Calculated properties

Compound, Symmetry, Theory, Remark, Result
GaRuH6, "R-3, rhombohedral", PBEsol, another spin order may be lower, net moment per formula unit 0.89 μB
Ni2Co2Ru3, "Cm, monoclinic", PBEsol, another spin order may be lower, total spin moment 1.06 μB per formula unit
MgTbB5O10, "P2_1/c, monoclinic", r2SCAN, 4f moments left out, net magnetic moment 0.00 μB per formula unit
Mg23Ba6, "Fm-3m, cubic", r2SCAN+rVV10, the magnetic order is undecided, magnetic moment per formula unit 0.89 μB
Al2BAs3, "Cc, monoclinic", HSEsol, -, total magnetic moment per formula unit 0.00 μB
Ir3MnSc2, "P-3m1, trigonal", rVV10+SOC, another spin order may be lower, magnetic moment 4.26 μB per formula unit
La4Sb2Te, "I-42d, tetragonal", revTPSS, -, total magnetic moment per formula unit 0.00 μB
FeNi6Ge, P4/mmm, SCAN, -, net magnetic moment 6.28 μB/formula unit